Simulation summary

We ran r2SCAN+rVV10 on KCdAs (No. 129) and found that its cell volume V is 161.7 Å³, its number of atoms in the cell is 6 and its volume per atom is 26.95 Å³.

We ran r2SCAN meta-GGA on Cd2YSnN (No. 123) and found that its unit cell volume (Z = 1) is 101.8 Å³.

When ScZrV2Sb2 (No. 107) is calculated with r2SCAN meta-GGA, the cell volume (12 atoms) is 240.2 Å³.

When Li9NTe3 (No. 221) is calculated with r2SCAN meta-GGA, the unit-cell volume (13 atoms) is 224.0 Å³.

We ran DFT (PBEsol) on β-uranium disilicide and found that its volume of the conventional unit cell is 52.14 Å³ and its number of formula units Z is 1.

When Ti3Ga4 (I4/mmm) is calculated with r2SCAN meta-GGA, the conventional cell volume is 223.7 Å³ and the number of atoms in the cell is 14.

When Ba2TiSnO6 (No. 225) is calculated with r2SCAN meta-GGA, the unit-cell volume (Z = 4) is 536.1 Å³ and the volume per atom is 13.40 Å³.

We ran MACE-MPA-0 (machine-learned potential) on Ca3Sc2HfO9 (No. 164) and found that its unit cell volume is 207.9 Å³ and its number of formula units Z is 1.

When Ca2ZnNiRu (No. 8) is calculated with HISS (remark: doubtful), the cell volume V is 212.8 Å³ and the number of formula units Z is 2.

When MgGa2SiAs4 (No. 121) is calculated with HSEsol, the volume of the conventional unit cell (Z = 2) is 362.6 Å³ and the volume per atom is 22.66 Å³.

We ran DFT (PBEsol) on Pt4Au (No. 12) and found that its cell volume V (10 atoms) is 154.0 Å³.

We ran DFT (PBE) on pentaniobium trisilicide (No. 140) and found that its conventional cell volume (32 atoms) is 519.7 Å³ and its volume per atom is 16.24 Å³.